{"compound": "Mo(110) on HfO2(−111) (baddeleyite structure)", "method": "r²SCAN+rVV10 with HSE06 band edges", "Schottky barrier to the conduction band [eV]": 1.82}
{"compound": "BaSr2Ca3", "space_group": "P4/mmm", "method": "PBEsol+D3(BJ)", "calculated energy gap [eV]": 0.00}
{"compound": "Fe3CrO6", "space_group": "Ia-3", "method": "r²SCAN+U", "total magnetic moment per atom [μB/atom]": 0.00}
{"compound": "TiAs2O7", "space_group": "C2/c", "method": "DFT (r2SCAN)", "isochoric specific heat capacity (298 K) [J/(g K)]": 0.567}
{"compound": "TaRhNiMn", "space_group": "I-4m2", "method": "DFT (PBEsol)", "a-axis length [Å]": 3.733, "c [Å]": 7.557, "mass density [g/cc]": 12.54, "mean nearest-neighbour (NN) spacing [Å]": 2.640}
{"compound": "RhPd6Pt12", "space_group": "R-3", "method": "DFT (r2SCAN)", "enthalpy of formation [eV/atom]": -0.02}
{"compound": "alpha-VO(TeO3)", "method": "r²SCAN+U and HSE06", "highest polar LO phonon frequency [cm^-1]": 872}
{"compound": "cubic Ir(111)/orthorhombic Cu2SnTe3(101) interface", "method": "r²SCAN+rVV10", "separation work [J/m²]": 2.43, "shortest nearest-neighbor distance across the interface [Å]": 2.57, "work function difference (Ir minus Cu2SnTe3) [eV]": 1.10}